DFT results

At the r²SCAN+rVV10 with HSE06 band edges level, a strontium monovacancy (V_Sr) in rhombohedral Sr4Se3S (#166) (6c position, (x, y, z) = (0, 0, 0.13)) shows a ZPL of the conduction-band-to-defect transition (initial charge state -1) of 2.18 eV, a reorganization energy for electron capture by the q = -1 defect of 0.47 eV, an average phonon energy for electron capture in charge state -1 of 20 meV, a lower bound on the Huang–Rhys factor S for electron capture in charge state -1 of 23.4, a classical barrier for electron capture by multiphonon emission at a center of charge -1 of 1.53 eV and a luminescence band maximum for radiative capture of an electron by the defect with charge -1 of 1.70 eV.